Within PBEsol+DMFT, VSi<sub>4</sub> (space group #229) is found to have a Sommerfeld coefficient γ of 6.420 mJ/(mol K²). Within r²SCAN+rVV10, Ag<sub>2</sub>ScTe<sub>3</sub> (space group #11) is found to have an energy above the convex hull of 92 meV per atom, a cohesive energy per atom of 3.56 eV atom⁻¹, an electronic density of states at the Fermi level N(E<sub>F</sub>) of 0.38 per eV per atom, a γ<sub>bare</sub> of 5.40 mJ/(mol K²), a ρ of 6.37 g/cc and a DFT+SOC formation energy of -0.550 eV atom⁻¹. La<sub>2</sub>Pd<sub>15</sub>Ag<sub>2</sub> (space group #166) was studied in r2SCAN, where its energy above the convex hull equals 15 meV per atom, its cohesive energy per atom equals 4.33 eV atom⁻¹, its electronic density of states at the Fermi level N(E<sub>F</sub>) equals 0.99 per eV per atom, its γ<sub>bare</sub> equals 44.3 mJ/(mol K²) and its ρ equals 10.53 g/cc. SrV<sub>2</sub>O<sub>4</sub> (space group #63) (cell parameters taken from CaV<sub>2</sub>O<sub>4</sub>) was studied in PBEsol+DMFT, where its Sommerfeld coefficient γ equals 33.096 mJ/(mol K²).